According to SOGGA, BSi2As [I-42d] (remark: without LO-TO splitting) has a top zone-centre optical mode of 754 1/cm. At the HSE06 level, hydrogen in an interstitial position in triclinic niobium trisulfide shows a (+1/−1) defect level below the bottom of the conduction band of 0.66 eV. According to r2SCAN, Ti6AlAs2 [P-62m] has a real part of the dielectric function at 633 nm of -6.5 and an imaginary part of the dielectric function at 633 nm of 18. At the r2SCAN+rVV10 with HSE06 band edges level, Pmc21 AlInN2(100) [wurtzite (11-20)] on P21/c ZnAs2(100) shows a VBO (AlInN2 − ZnAs2) of -1.79 eV and a CBO (AlInN2 − ZnAs2) of -0.152 eV.